First-principles data

intermetallic Ti3Cr2 (R-3m) (on the lattice of Ti3Mo2) was studied in r2SCAN+rVV10, where its computed band gap Eg equals 0.0 eV.
the calcium boride Ca3B4 (Pmc2_1) (no spin) was studied in r2SCAN meta-GGA, where its computed band gap Eg equals 0.0 eV.
Bi2Si3O9 (P6_3/m) was studied in HSE06 hybrid DFT, where its computed band gap Eg equals 5.1 eV.
Within BLYP, intermetallic AuCuIn2Sn4 (P3m1) is found to have a computed band gap Eg of 0.0 eV.
Within r2SCAN meta-GGA, Mg2Al3CrS8 (R-3m) is found to have a computed band gap Eg of 2.3 eV.
Nb9WO25 (P4/n) was studied in HSE06 hybrid DFT, where its computed band gap Eg equals 0.1 eV.
Within r2SCAN meta-GGA, the lanthanum cadmium aluminum sulfide La3CdAlS7 (P6_3) is found to have a computed band gap Eg of 2.8 eV.
In the lab, HfO2 (phase not stated) shows a band gap of 5.68 eV (approximate value). Within GW (G0W0@r2SCAN), hafnia (HfO2) (Pbca) is found to have a computed band gap Eg of 6.2 eV.